Simulation summary

r2SCAN meta-GGA gives cubic BaSrZnWO₆ (F4̄3m) a largest electrons' part of the Pockels coefficient of 0.09 pm/V and a refractive index of 2.113.